{"formula": "SrCa2Ni9", "sg": "R-3m", "xc": "r2SCAN", "mean Bader charge (Sr) [e]": 1.27, "mean Bader charge (Ca) [e]": 1.27, "mean Bader charge (Ni) [e]": -0.42}
{"formula": "Cu2ZnSiS4", "sg": "Pmn21", "case": "S 2p3/2 core level", "xc": "HSE06", "binding energy from the valence band top [eV]": 161.57}
{"formula": "CaFe2O4-type Gd₂BaO₄", "xc": "r2SCAN", "rms displacement at 298 K (O, a) [Å]": 0.090, "rms displacement at 298 K (O, b) [Å]": 0.081, "rms displacement at 298 K (O, c) [Å]": 0.088}
{"formula": "tetragonal sodium thioantimonate", "xc": "r2SCAN", "energy above hull [meV/atom]": 0.0, "cohesive energy [eV/atom]": 3.14, "density [g/cm³]": 2.84, "formation energy with spin-orbit coupling [eV/atom]": -0.938}
{"formula": "Ba-Sr-Ir compound Ba₈Sr₆Ir", "sg": "R3̄, no. 148", "xc": "r2SCAN", "bulk modulus [GPa]": 10}
{"formula": "Ni-Pd-Au-Zn compound NiPd₃Au₂Zn₂", "sg": "Fmmm, no. 69", "xc": "r2SCAN", "bulk modulus [GPa]": 164}
{"formula": "Sr₂BiScO₆ (strontium bismuth scandium oxide)", "sg": "P2₁/c, no. 14", "case": "Sc on the Bi site (Sc_Bi)", "xc": "r2SCAN with HSE06 band edges", "emission width at 300 K (electron capture at charge -1) [eV]": 0.60}
{"formula": "Rb₂Sn₂O₃ (rubidium tin oxide)", "sg": "R3̄m, no. 166", "case": "n-type conduction", "xc": "r2SCAN with spin–orbit coupling", "highest power factor over relaxation time (300 K) [×10¹⁰ W/(m K² s)]": 4.2, "highest power factor over relaxation time (600 K) [×10¹⁰ W/(m K² s)]": 15, "highest power factor over relaxation time (900 K) [×10¹⁰ W/(m K² s)]": 30}
{"formula": "CoRuSb₄ (cobalt ruthenium antimonide)", "sg": "P2/m, no. 10", "xc": "r2SCAN", "elastic constant (C11) [GPa]": 230, "elastic constant (C12) [GPa]": 81.5, "elastic constant (C13) [GPa]": 66.1, "elastic constant (C22) [GPa]": 175, "elastic constant (C23) [GPa]": 37.3, "elastic constant (C33) [GPa]": 269}
{"formula": "KNaMnSe₃ (potassium sodium manganese selenide)", "sg": "P1̄, no. 2", "xc": "r2SCAN+rVV10", "quadrupole coupling size (Na) [MHz]": 1.57, "highest NQR line (Na) [MHz]": 0.870, "field gradient Vzz (Mn) [×10²¹ V/m²]": 1.77, "field gradient's asymmetry (Mn)": 0.53, "quadrupole coupling size (Mn) [MHz]": 14.1, "highest NQR line (Mn) [MHz]": 4.04}
{"formula": "Mg₃₀ZnCrO₃₂ (magnesium zinc chromium oxide)", "sg": "P4/mmm, no. 123", "xc": "r2SCAN+U", "site moments (Cr) [μB]": 3.15}
{"formula": "cubic PrMg₂(110) deposited on tetragonal CuAlTe₂(110)", "xc": "r2SCAN+rVV10", "remark": "this method failed a lab check: work of separation", "work of separation [J/m²]": 1.71}
{"formula": "Ta-V-Pd compound Ta₆V₂Pd", "sg": "Immm, no. 71", "xc": "r2SCAN", "lattice constant a [Å]": 3.294, "lattice constant b [Å]": 9.474, "lattice constant c [Å]": 9.603, "density [g/cm³]": 14.34, "mean distance to the nearest neighbour [Å]": 2.749}
{"formula": "double perovskite IrMgEu₂O₆", "xc": "r2SCAN", "bulk modulus [GPa]": 163}
{"formula": "Fe-Rh-Ir compound Fe₂Rh₉Ir", "sg": "P4/mmm, no. 123", "xc": "r2SCAN", "formation energy [eV/atom]": -0.07}
{"formula": "Ge₅C₃", "sg": "Cm, no. 8", "case": "-1% biaxial strain in the (001) plane", "xc": "r2SCAN", "remark": "without LO-TO splitting", "highest zone-center phonon [cm-1]": 918}
{"formula": "CuAsO₄", "sg": "I4̄, no. 82", "xc": "r2SCAN", "electron density of states mass [m_e]": 16, "effective density of conduction states at 300 K [per cm³]": 1.6e+21, "distance to the next conduction band [eV]": 3.10, "hole mass [m_e]": 2.9, "hole density of states mass [m_e]": 4.8, "effective density of valence states at 300 K [per cm³]": 2.6e+20}
{"formula": "Sr-Pd-Bi compound Sr₄Pd₂Bi₅", "sg": "P2/m, no. 10", "xc": "r2SCAN+rVV10", "mean Bader basin volume (Sr) [Å³]": 20.8, "mean Bader basin volume (Pd) [Å³]": 29.1, "mean Bader basin volume (Bi) [Å³]": 40.6}
{"formula": "TlAg2RhF6", "sg": "R-3", "xc": "r2SCAN", "electrons per atom (filled shells, Rh 4d)": 7.1, "band centre from the valence band top (filled shells, Rh 4d) [eV]": -2.00, "electrons per atom (filled shells, F 2p)": 5.6, "band centre from the valence band top (filled shells, F 2p) [eV]": -4.67}
{"formula": "CaU2O6", "sg": "Immm", "xc": "r2SCAN+U", "field gradient Vzz (Ca) [×10²¹ V/m²]": 1.60, "field gradient's asymmetry (Ca)": 0.80, "quadrupole coupling size (Ca) [MHz]": 1.58, "highest NQR line (Ca) [MHz]": 0.315}
{"formula": "V-Co-Ni compound V₆CoNi", "sg": "Pm3̄, no. 200", "xc": "r2SCAN", "formation energy [eV/atom]": -0.16}
{"formula": "PbSnCd₂Ge₂P₂As₂", "sg": "P1, no. 1", "case": "-0.8% biaxial strain in the (100) plane", "xc": "MACE-MPA-0 (machine-learned potential)", "remark": "without LO-TO splitting", "highest zone-center phonon [cm-1]": 284}
{"formula": "amorphous Ge5Te75Se20", "xc": "r2SCAN+rVV10", "remark": "a learned potential made the glass", "density [g/cm³]": 5.44}
{"formula": "TiTa2Ir", "sg": "Ama2", "xc": "r2SCAN", "bulk modulus [GPa]": 234}